Computed values

* Zr3BeB5 (P-62m): r2SCAN density 5.80 g/cm³, energy above competing phases 20 meV/atom, cohesive energy 6.68 eV/atom, states at Fermi level 0.20 per eV per atom
* ordered W0.5Mo0.5S1.5Se0.5 (P-3m1), iodine substituting for selenium (I_Se), 1/6 substitution: LDA (remark: doubtful) net spin moment of the cell 0.002 μB, largest spin moment on one atom 0.000 μB
* HgIBr (Cmc2_1): r²SCAN+rVV10 mean on site force constant (Hg) 99 N/m, mean on site force constant (I) 66 N/m, mean on site force constant (Br) 60 N/m
* SmZnPO (R-3m): r2SCAN electron density of states mass 2.7 m_e, effective density of conduction states at 300 K 1.1e+20 per cm³, distance to the next conduction band 0.88 eV, hole mass 0.48 m_e, hole density of states mass 1.3 m_e, effective density of valence states at 300 K 3.6e+19 per cm³
* Pd6Al (R-3m): RPBE (remark: −1.47 eV and −1.76 eV on other faces) adsorption energy of S by RPBE -1.172 eV
* BiSe2 (C2/m): r²SCAN+rVV10 nearest neighbours (Se–Se) 2.36 Å, nearest neighbours (Bi–Se) 2.68 Å
* CsSbCl6 (R-3), -1.2% (0001) biaxial strain: r²SCAN+D3(BJ)-ATM lowest optical phonon at the zone centre (negative if imaginary) 51.42 cm⁻¹, mean electronic relative permittivity 3.043, long-wavelength refractive index (mean over directions) 1.744, birefringence (extraordinary less ordinary index) 0.017
* Mg5CdS6 (C2/m), magnesium-site vacancy (V_Mg), on the 4g position, fractional coordinates 0, 0.33, 0: HSE06 transition level above valence band (+2/-2) 0.67 eV, transition level below conduction band (+2/-2) 2.39 eV
* Pd5Sb (C2/m): r2SCAN permittivity at 633 nm (ε1) -8.6, permittivity at 633 nm (ε2) 18
* Li2TlAg3Br6 (C2/m): HSE06 calculated least direct gap 3.81 eV, calculated band gap with spin-orbit coupling 2.99 eV, calculated least direct gap with spin-orbit coupling 3.64 eV
* GdAgSe2 (I4_1md): r²SCAN+rVV10 nearest neighbours (Gd–Se) 2.85 Å, nearest neighbours (Ag–Se) 2.86 Å
* Bi2Ge2S5 (P-3m1): HSE06 calculated least direct gap 1.03 eV
* Mg4GaSn4 (I4/mmm): r2SCAN permittivity at 633 nm (ε1) -33, permittivity at 633 nm (ε2) 28
* InTaO4 (Cmcm), -1.6% (001) biaxial strain: AM05 hole mass (harmonic mean over directions) 1.446 m_e
* BaSr2O3 (Immm), barium-site vacancy (V_Ba): r²SCAN with HSE06 band edges unpaired electrons (charge -1) 1, unpaired electrons (charge -2) 0.00
* Mg4RhAg3 (P4/mmm): r2SCAN (remark: metallic, and in good metals electrons carry most of the heat) bulk over shear modulus 1.99, longitudinal sound speed 4.62 km/s, transverse sound speed 2.53 km/s, mean sound speed 2.83 km/s, Debye temperature 326 K, minimum lattice thermal conductivity 0.81 W/(m K)